[r²SCAN+rVV10] Tl3La2CeS6 [C2/m]: enthalpy of formation = -1.7 eV/atom